Calculated properties

1. BaPd(IO3)4 [P1, #1]: r2SCAN+D3 cell volume V 293.6 Å³, number of atoms in the cell 18, volume per atom 16.31 Å³